Simulation summary

With r2SCAN + spin-orbit coupling, we obtain for MoN2 (space group P-6m2) (remark: The undoped crystal's own electrons and holes change the coefficient by 10 μV/K or more up to 10¹⁸ per cm³ at 900 K, and the second set's often at heavier doping and lower temperature too. Those values hang on the gap, and on giving electrons and holes the same relaxation time. r2SCAN usually makes a gap too narrow. HSE06 gives these bands a gap of 1.17 eV) an intrinsic electrical conductivity divided by the relaxation time at 600 K of 0.00040 ×10¹⁸ per Ω m s and an intrinsic electrical conductivity divided by the relaxation time at 900 K of 0.021 ×10¹⁸ per Ω m s.
Calculations on HHoO (space group F-43m) (absolute temperature 600 K) with r2SCAN yield a cubic-to-harmonic force ratio in percent at classical thermal displacements of 26, a percentage contribution of four-phonon processes to the scattering of heat-carrying phonons of 14 and a percentage of κ_lat carried by phonon coherences of 1.
Calculations on GeLa4Sb2 (space group I-42d) with r2SCAN+rVV10 yield a net spin magnetisation including spin-orbit coupling of 1.38 μB per formula unit.
Calculations on B16Ni5 (space group Pmma) with r2SCAN yield a plasma frequency ω_p of 2.82 eV, a r.m.s. Fermi speed of 3.08 ×10⁵ m/s, an interconnect figure of merit ρλ of 20.2 ×10⁻¹⁶ Ω m², a lowest plasma frequency ω_p of 1.99 eV, a maximum plasma energy ħω_p of 3.61 eV and a ρ_0λ along the best axis of 12.3 ×10⁻¹⁶ Ω m².